Computed values

[r2SCAN+rVV10] HfZrAsTe2 [R3m]: total magnetic moment per formula unit = 0.00 Bohr magnetons